DFT results

DFT (PBEsol) predicts that In1 Pd2 Ta1 (P4/mmm) has a unit-cell volume (4 atoms) of 65.84 Å³ and a volume per atom of 16.46 Å³.
DFT (r2SCAN) predicts that Si3 Ta2 V3 (Ibam) has a unit-cell volume of 450.2 Å³, a number of formula units Z of 4 and a volume per atom of 14.07 Å³.
BLYP predicts that Mo5 Ta1 (P2/m) has a unit-cell volume of 100.3 Å³ and a number of formula units Z of 1.
r2SCAN+rVV10 gives Pa1 Te1 (Pm-3m) a unit-cell volume (Z = 1) of 53.28 Å³.
DFT (PBEsol) gives Nb1 Pt4 Ta1 (Cmmm) a unit-cell volume of 191.2 Å³ and a number of formula units Z of 2.
r2SCAN+rVV10 gives Ca2 Si1 Sr1 (P4/mmm) a unit-cell volume (Z = 1) of 137.2 Å³.
DFT (PBEsol) gives LiAlSnPbO6 (R3) a unit-cell volume (hexagonal axes, Z = 3) of 334.0 Å³.
DFT (r2SCAN) predicts that CaTi2Ga4 (I4/mmm) has a unit-cell volume (14 atoms) of 248.3 Å³.
GFN1-xTB (tight binding) predicts that As1 Ga3 P2 (P3m1) has a unit-cell volume (6 atoms) of 137.8 Å³ and a volume per atom of 22.96 Å³.
r2SCAN+rVV10 gives Ba2MgScSe5 (Cmc21) a unit-cell volume of 1009 Å³ and a number of atoms in the cell of 36.
r2SCAN+U predicts that MgNiTi2O6 (R3) has a unit-cell volume (hexagonal axes) of 305.7 Å³ and a number of atoms in the cell of 30.
LAK gives Hg5 Mg1 Se6 (R32) a unit-cell volume (hexagonal axes, 36 atoms) of 1112 Å³ and a volume per atom of 30.88 Å³.
PET-OMat-S (machine-learned potential) predicts that Hf1 O1 S3 Sn1 (Cm) has a unit-cell volume (24 atoms) of 514.0 Å³ and a volume per atom of 21.42 Å³.
r2SCAN+D3(BJ) gives Ga3 S1 Se2 (P3m1) a unit-cell volume of 281.0 Å³ and a number of atoms in the cell of 12.
PET-OMat-S (machine-learned potential) gives Cd2 P1 Ti6 (P-62m) a unit-cell volume (Z = 1) of 158.4 Å³.
r2SCAN+rVV10 predicts that Ge3 Th1 (Cmcm) has a unit-cell volume (Z = 4) of 353.9 Å³.
r2SCAN+rVV10 predicts that I2 S1 Zr2 (R-3m) has a unit-cell volume (hexagonal axes, Z = 3) of 401.1 Å³ and a volume per atom of 26.74 Å³.
hybrid DFT (HSE06) gives orthorhombic ZnSb (Pbca) a unit-cell volume (16 atoms) of 395.2 Å³ and a volume per atom of 24.70 Å³.
optB88-vdW predicts that Ni1 Pt1 Si2 (Pmn21) has a unit-cell volume of 113.8 Å³, a number of atoms in the cell of 8 and a volume per atom of 14.22 Å³.
PET-OMat-S (machine-learned potential) gives YGaN2 (P-3m1) a unit-cell volume of 147.3 Å³, a number of atoms in the cell of 12 and a volume per atom of 12.28 Å³.
DFT (r2SCAN) predicts that Na2 S4 Sn1 Zn1 (I-42m) has a unit-cell volume (16 atoms) of 396.5 Å³.
DFT (PBEsol) predicts that cubic CsPbCl3 (Pm-3m) has a unit-cell volume (Z = 1) of 177.3 Å³.
r2SCAN+rVV10 predicts that NaOH·2H2O (P-1) has a unit-cell volume of 149.2 Å³ and a number of formula units Z of 2.
DFT (PBEsol) gives Co3 Ni1 (Pmmm) a unit-cell volume of 41.59 Å³ and a number of atoms in the cell of 4.
DFT (r2SCAN) predicts that Ti1 Zn1 Zr4 (P4/mmm) has a unit-cell volume of 124.3 Å³ and a number of formula units Z of 1.
DFT (PBE) predicts that Co1 Ga3 (P42/mnm) has a unit-cell volume of 255.3 Å³ and a number of formula units Z of 4.
DFT (PBEsol) predicts that ordered Ga0.25Al0.75As (P-3m1) has a unit-cell volume (8 atoms) of 146.1 Å³.
r2SCAN+rVV10 predicts that Cs2 Ge1 Te4 Zn1 (I-42m) has a unit-cell volume of 581.9 Å³ and a number of atoms in the cell of 16.
rVV10 predicts that C20H16Br2 (P-1) has a unit-cell volume (38 atoms) of 388.7 Å³.
DFT (PBE) gives Mo1 Ti1 (Cmme) a unit-cell volume (Z = 4) of 131.3 Å³.
DFT (r2SCAN) gives Ag1 O6 Te1 V1 (P-31c) a unit-cell volume (18 atoms) of 226.4 Å³ and a volume per atom of 12.58 Å³.
DFT (PBEsol) predicts that Ge1 Hf3 Si3 Ta1 (Pm) has a unit-cell volume of 131.9 Å³, a number of atoms in the cell of 8 and a volume per atom of 16.49 Å³.